Computed values

CeRuPO (P4/nmm) by LDA => unit-cell volume (8 atoms) 121.8 Å³
A15 Fe (Pm-3n) by MS-B86bl => volume of the unit cell 94.33 Å³, number of atoms in the cell 8
tetragonal Ta2VC3 (I4/mmm) by PBE => conventional cell volume (Z = 2) 127.8 Å³
rhombohedral Sr2AsCl (R-3m) by PBEsol+D3(BJ) => cell volume (hexagonal axes, 12 atoms) 345.5 Å³
tetragonal CuHg2AlSe4 (I-42m) by r²SCAN+rVV10 => cell volume 398.7 Å³, number of atoms in the cell 16
tetragonal Ca2ZrTiO6 (P4/mmm) by AM05+U => unit cell volume 127.9 Å³, number of atoms in the cell 10, volume per atom 12.79 Å³
tetragonal Sr2Sc2O5 (P4/mmm) by MACE-MPA-0+D3(BJ) (machine-learned potential) => unit cell volume 130.8 Å³, number of formula units Z 1
stishovite (SiO2) by SevenNet-0 (machine-learned potential) => unit cell volume 48.21 Å³, number of formula units Z 2
RaNiCl6 (R-3m) by r²SCANh => unit cell volume (hexagonal axes) 602.1 Å³, number of atoms in the cell 24
Li4Br3Cl (Pm-3m) by PET-MAD-S 1.6 (machine-learned potential) => unit-cell volume (8 atoms) 156.3 Å³, volume per atom 19.54 Å³
rhombohedral ZrWC2 (R-3m) by r2SCAN => cell volume V (hexagonal axes, 12 atoms) 137.9 Å³, volume per atom 11.49 Å³
fcc Ru by r2SCAN => unit cell volume 54.24 Å³, number of atoms in the cell 4
MgCdIr2Rh2Al2 (P-4m2) by r2SCAN => unit cell volume 115.4 Å³, number of atoms in the cell 8, volume per atom 14.42 Å³
Mg2ZrSnO6 (R3) by r2SCAN => unit cell volume (hexagonal axes, 30 atoms) 339.9 Å³
monoclinic MgIn2SnAs4 (C2) by HSE06 => volume of the conventional unit cell 447.1 Å³, number of atoms in the cell 16
Zn3PbSn2P6 (Fdd2) by r²SCAN+rVV10 => unit cell volume 2184 Å³, number of atoms in the cell 96, volume per atom 22.75 Å³